crystal & space group & theory & remark & result \\
\hline
La6IrO12 & R-3 & HSE06 hybrid DFT & other calculations of this phase find no net moment & total spin moment 1.00 μB/formula unit \\
CeGaO3 & R-3c & r2SCAN meta-GGA & other calculations of this phase find no net moment & total spin moment per formula unit 1.0 μB \\
La2Pt7Al12 & P-6 & r2SCAN meta-GGA & - & total spin moment 0.00 μB/formula unit \\
BaLa2MnSe5 & I4/mcm & r2SCAN+rVV10 & - & net magnetic moment 0.00 μB/formula unit \\
CaTiVCoCu & P3m1 & r2SCAN meta-GGA & the magnetic order is undecided & total magnetic moment per formula unit 0.64 μB \\
Cu11In9 & P2/m & r2SCAN meta-GGA & - & magnetic moment 0.00 μB per formula unit \\
ScPt2Ni & I4/mmm & PBEsol+SOC & - & total magnetic moment 0.48 μB/formula unit \\
(H3O)FeO(AsF6)2 & Pnma & r2SCAN+U+rVV10 & - & M_tot 0.00 μB per formula unit \\